Calculated properties

Compound & Symmetry & Theory & Result \\
\hline
CaGeO3 & C2/c, #15 & r²SCAN+rVV10 & unit cell volume (60 atoms) 835.8 Å³; volume per atom 13.93 Å³ \\
TaAs2 & P6422 & HISS & unit cell volume 146.6 Å³; number of atoms in the cell 9; volume per atom 16.29 Å³ \\
ScBiSe & P4/nmm & r2SCAN & unit cell volume (6 atoms) 150.2 Å³ \\
Sn3Rh9Zr3Si2 & P-62m, #189 & r2SCAN & unit cell volume (17 atoms) 275.7 Å³; volume per atom 16.22 Å³ \\
AuPd3Ba2Ge4 & P-4m2, #115 & r2SCAN & unit cell volume (10 atoms) 214.9 Å³; volume per atom 21.49 Å³ \\
Cs3SbS4 & R3m & r²SCAN+rVV10 & unit cell volume (hexagonal axes) 830.9 Å³; number of atoms in the cell 24; volume per atom 34.62 Å³ \\
ZnLiKO2 & P3m1, #156 & WC & unit cell volume (5 atoms) 63.01 Å³ \\
GeSi9 & Imm2 & PBEsol & unit cell volume 406.0 Å³; number of formula units Z 2 \\